r2SCAN+U gives the (010) surface of MnAlTeO6 (C2/c) (ending in Al over 2 O and TeO2) an outward relaxation of surface Al atoms relative to the slab center of -0.33 Å.
r2SCAN+rVV10 predicts that tetragonal Cu2HgSiTe4 (001) with a cubic SrS (100) overlayer has an ideal work of separation (W_sep) of 0.613 J/m², a shortest interfacial contact distance of 2.25 Å and a dipole-induced potential shift at the interface of -1.16 eV.
r2SCAN predicts that BiCu2GdO2Se2 (P4mm, #99) has an energy above the convex hull of 21 meV atom⁻¹, a cohesive energy (E_coh) of 4.54 eV per atom, a ρ_calc of 8.35 g cm⁻³ and a formation energy E_f calculated with spin–orbit coupling (SOC) of -1.380 eV per atom.
r2SCAN gives As2Ba2O9Te (P-1, #2) a maximum polar LO phonon wavenumber of 917 cm⁻¹.
r2SCAN shifted to the HSE06 gap gives Rb2Ti3O7 (P21/m) a n_b(589 nm) of 2.02, a principal refractive index at 589 nm (axis inclined 27° to c) of 2.05 and a real part of the refractive index at 589 nm with the electric field 17° off the a axis of 2.11.
r2SCAN predicts that ordered Hf0.25Ti0.75Ga (Pmma, #51) has a 4p-projected electron count per Ga site in the occupied bands of 2.4 and a band center ε_4p − E_F of occupied Ga states of -3.36 eV.
r2SCAN predicts that a neutral missing vanadium atom in CRhV2 (P63/mmc, #194) (V-rich) has a formation enthalpy of 3.8 eV.
r2SCAN predicts that GaIn2Mg9 (P4/mmm, #123) has a hyperbolic bandwidth of 0.00 eV and an average interband dielectric loss factor ε″ over the 800–2500 nm band of 42.
r2SCAN gives Co5CuTe8 (F-43m, #216) a shortest Co–Te bond length of 2.52 Å and a shortest Cu–Te bond length of 2.55 Å.
r2SCAN predicts that the (102) surface of CaRhIr (P4122) has an E_surf of 1.8 J/m².
r2SCAN with HSE06 band edges predicts that F on O's site in T-YTaO4 (I41/a) (in the growth that favours it most) has a defect formation energy at mid-gap of -0.30 eV.
r2SCAN+rVV10 gives InNaNb8 (P4/nmm, #129) a magnetization M of 0.0 μ_B/atom.
r2SCAN predicts that ScAlN2 (P3m1) has a lowest zone-centre optic mode frequency (negative when imaginary) of 113.6 cm⁻¹, a κ_l,avg (300 K) of 60.86 W/m-K, a lattice thermal conductivity perpendicular to the c axis at 300 K of 73.08 W/m-K, a κ_L along the c axis at 300 K of 36.42 W/m-K and a direction-averaged lattice contribution to the thermal conductivity at 300 K with every element isotopically pure of 60.89 W/m-K.
r2SCAN+rVV10 gives CsTl2Sb2Cl9 (P-3m1) (remark: has imaginary modes; without LO-TO splitting) a maximum zone-center phonon frequency (no LO-TO splitting) of 305 cm⁻¹.
PBEsol predicts that BaCu2Sn (R-3m, #166) has a lowest zone-centre optic mode frequency (negative when imaginary) of 50.72 cm⁻¹, a ρ_ab (phonon-limited, 300 K) of 23.59 μΩ-cm, a ρ_c (phonon-limited, 300 K) of 98.49 μΩ-cm, an electron-phonon mass enhancement parameter λ of 0.589 and an electron mean free path (EMFP) at 300 K of 6.638 nm.
r2SCAN gives BeSb2Si (Amm2, #38) an energy difference ΔE with respect to the I-42d ordered configuration of 60.40 meV atom⁻¹.
r2SCAN+rVV10 gives Pd(001) on GeO2(0001) (quartz structure) an interface distance d_int of 2.66 Å.
HSE06 gives B2 IrAl (Pm-3m) a calculated band gap of 0.0 eV.
PBEsol with spin–orbit coupling predicts that BaIn2SnZn (I4mm, #107) has a ρ_a(300 K) of 25 μΩ-cm and an electrical resistivity along the c axis at 300 K of 56 μΩ-cm.
r2SCAN predicts that Eu3N7P3 (P2/c, #13) has a density-of-states mass of conduction electrons of 0.88 m_0, an electron effective density of states (Nc) at 300 K of 2.1e+19 cm⁻³, a separation between the lowest conduction band and the next one of the same spin of 0.22 eV, an energy of the opposite-spin conduction band minimum above the CBM of 0.62 eV, a hole effective mass of 32 m_0 and a hole DOS effective mass of 17 m_0.
LDA gives MgCdZnS3 (Imm2) a hole eff. mass (directional harmonic avg.) of 0.431 m_0.
r2SCAN gives Po3SSr4 (Pm-3m, #221) a lowest zone-centre optic mode frequency (negative when imaginary) of -47.27 cm⁻¹, a ⟨ε_∞⟩ of 5.642, a direction-averaged n(0) of 2.375 and an optical anisotropy Δn (n_e − n_o) of 0.000.
r2SCAN gives Ca4Cu5Sn3 (Cm, #8) an enthalpy of formation of -0.4 eV per atom.
As measured, GaMn2V (Fm-3m) has a saturation moment per atom of 0.415 μB (L2_1). r2SCANh gives Heusler GaMn2V a magnetization M of 1.3 μ_B/atom.